Q: What does HSE06 give for CuZn2AlSe4 [I-42m, tetragonal]?
A: The unit cell volume (16 atoms) is 360.8 Å³ and the volume per atom is 22.55 Å³.

Task: estimate the r2SCAN result for Pb2SiO4 [Pnma].
Answer: unit cell volume (28 atoms) 430.9 Å³ and volume per atom 15.39 Å³